LaN2 (Fm-3m, no. 225) was studied in DFT-LDA, where its lowest optical phonon at the zone centre (negative if imaginary) equals 235.2 cm⁻¹.